First-principles data

Formula  Symmetry  System  Theory  Remark  Result  expt.
SrCa2LaIn4  R-3m  -  r2SCAN  -  electron occupation of the 5d subshell per lanthanum atom 2.3; La 5d-band center vs. E_F (occupied states) -2.05 eV; electron occupation of the 4f subshell per lanthanum atom 0.1; La 4f-band center vs. E_F (occupied states) -0.88 eV; electron occupation of the 5s subshell per indium atom 1.5; In 5s-band center vs. E_F (occupied states) -5.34 eV  -
InYCO  No. 166  -  r2SCAN  -  hole eff. mass (directional harmonic avg.) 0.272 m₀; arithmetic mean of the Voigt and Reuss shear moduli 76.42 GPa; VRH-averaged elastic modulus E 193.2 GPa; elastic stiffness constant C11 272.5 GPa; elastic stiffness constant C12 70.34 GPa  -
ThLi5P3  No. 63  -  r2SCAN  -  computed VBM–CBM gap 0.51 eV  -
Al3Ta2  No. 63  -  r2SCAN  -  volume per atom 16.2 A^3/atom  -
MoV2O6  No. 162  +3.6% biaxial strain in the (0001) plane, other dimensions held  CHGNet 0.3.0 (machine-learned potential)  -  strain energy 20.83 meV per atom; average in-plane stress (tensile positive) 13.76 GPa  -
TaZr  No. 129  -  r2SCAN  -  V_zz at the Zr nucleus -3.58 ×10²¹ V/m²; quadrupole asymmetry parameter for zirconium 0.00; magnitude of the Zr quadrupole coupling constant 15.2 MHz; highest Zr NQR frequency 4.57 MHz; V_zz at the Ta nucleus 15.8 ×10²¹ V/m²; quadrupole asymmetry parameter for tantalum 0.00  -
L10 GaMn  -  wavelength: 633, thickness: 10  r²SCAN, from the optical spectrum  -  intraband plasma frequency 6.03 eV  -
Ti6BaO12  No. 2  -  r²SCAN+U  -  computed VBM–CBM gap 0.63 eV  -
VNiTe2  No. 64  -  r²SCAN+rVV10  -  partial DOS of Ni 3d states at E_F per eV and Ni atom 0.31; partial DOS of V 3d states at E_F per eV and V atom 0.42; partial DOS of Te 5s states at E_F per eV and Te atom 0.004; partial DOS of Te 5p states at E_F per eV and Te atom 0.15  -
V2GaO6  No. 102  -  r²SCAN+U  -  V_zz at the Ga nucleus -0.92 ×10²¹ V/m²; quadrupole asymmetry parameter for gallium 0.55; magnitude of the Ga quadrupole coupling constant 3.81 MHz; highest Ga NQR frequency 2.00 MHz  -
O1-nickel(IV) oxide  No. 164  -  r²SCAN+U  -  elastic shear modulus 43 GPa; modulus of elasticity in tension 106 GPa  -
Cs4HfTe4  I-42m  -  r²SCAN+rVV10  -  V_zz at the Cs nucleus 4.53 ×10²¹ V/m²; quadrupole asymmetry parameter for cesium 0.06; magnitude of the Cs quadrupole coupling constant 0.376 MHz; highest Cs NQR frequency 0.080 MHz; V_zz at the Hf nucleus -0.74 ×10²¹ V/m²; quadrupole asymmetry parameter for hafnium 0.00  -
SnPd5Y6  No. 65  119Sn Mössbauer spectrum  r2SCAN  -  Sn Mössbauer isomer shift with respect to CaSnO3 or SnO2 1.91 mm/s; nuclear quadrupole splitting of Sn 0.36 mm/s; V_zz at the Sn nucleus 3.75 ×10²¹ V/m²; quadrupole asymmetry parameter for tin 0.99  -
magnesium carbodiimide  No. 194  -  r2SCAN  -  energy separation ΔE to the next valence band 0.00 eV  -
WV4Nb  No. 216  -  r2SCAN  -  intraband plasma frequency 3.31 eV; RMS Fermi velocity 5.07 ×10⁵ m/s; λ × ρ_0 23.7 ×10⁻¹⁶ Ω m²  -
Ga2TeS4  I4/m  interstitial H  DD-RSH-CAM  further charges may be stable  (+/-) level relative to the valence band maximum 1.79 eV; (+/-) level's depth below the conduction band minimum 0.99 eV  -
RuMoHf2  No. 123  -  PET-OMAD-S (machine-learned potential)  -  bulk elastic modulus 165 GPa  -
Dy3Au3Sb4  I-43d  -  r2SCAN  4f levels left out  pressure derivative of the band gap -2.8 meV/GPa; computed V(dE_g/dV) 0.25 eV; computed volume deformation potential of the minimum direct band gap -1.29 eV; bulk modulus under hydrostatic loading 88.6 GPa  -
3C-SiC  F-43m  -  rev-vdW-DF2  -  enthalpy of formation -0.26 eV per atom  formation enthalpy = -65.3 kJ/mol (cubic, beta, 298.15 K)
Ni3Cu7  C2/m  -  r2SCAN  -  minimum nickel–copper bond distance d_min 2.47 Å; first-neighbor distance r(Cu–Cu) 2.50 Å  -
Ba2MgAg4In3  P-4m2  -  r2SCAN  -  partial DOS of Ba 5d states at E_F per eV and Ba atom 0.93; partial DOS of Ag 4d states at E_F per eV and Ag atom 0.072; partial DOS of In 5s states at E_F per eV and In atom 0.059; partial DOS of In 5p states at E_F per eV and In atom 1.23  -
Ag3(PF6)F2  C222  holes  r²SCAN with spin–orbit coupling  The holes are so heavy that they may hop rather than move in bands, which the calculation assumes  S (600 K, doping 1e+18 cm⁻³) 816 μV/K; S (600 K, doping 1e+19 cm⁻³) 617 μV/K; S (600 K, doping 1e+20 cm⁻³) 419 μV/K; S (600 K, doping 1e+21 cm⁻³) 217 μV/K  -
VO3  C2/m  -  r²SCAN+rVV10  -  average on-site harmonic force constant for vanadium 625 N/m; average on-site harmonic force constant for oxygen 298 N/m  -
Cu3Sr2Ge  No. 69  -  r2SCAN  -  enthalpy of formation -0.22 eV per atom  -